Q: What does r2SCAN give for KCu2VS4 [Ama2]?
A: The volume of the unit cell is 708.8 Å³, the number of formula units Z is 4 and the volume per atom is 22.15 Å³.

Q: What does r2SCAN+rVV10 give for Sc2CS [R-3m]?
A: The volume of the unit cell (hexagonal axes) is 181.7 Å³ and the number of formula units Z is 3.